Within r²SCAN, C₃SiTi₄ in Pmm2 is found to have an average DOS within approximately ±0.2 eV of the Fermi level of 0.382 states/eV per atom.

Within r²SCAN, Sr2MgGa in P4/mmm is found to have a B_0 of 26 GPa.

Within r²SCAN, B₂Ru₃Tm in P6/mmm is found to have a reflection dip wavelength λ_dip of 500 nm and a R_min at the reflectivity dip of 43 %.

BiSn in P-3m1 was studied in r²SCAN+rVV10, where its magnetic moment equals 0.00 μ_B/atom.

Within r²SCAN, HfMoSn in I4mm is found to have a B_0 of 156 GPa.

Within r²SCAN, CoMnSi₂ in P2₁ is found to have an elastic tensor component C11 of 353 GPa, an elastic tensor component C12 of 127 GPa, an elastic tensor component C13 of 134 GPa, an elastic tensor component C22 of 395 GPa, an elastic tensor component C23 of 125 GPa and an elastic tensor component C33 of 344 GPa.

NiFe2V3(PO4)6 in P1 was studied in r²SCAN+U, where its effective mass of electrons equals 33.00 m0.

Within r²SCAN, the (10-10) Ga₅IrSc₃ surface in P-62m (Sc termination above Ga) is found to have a γ_surf of 1.62 J/m^2.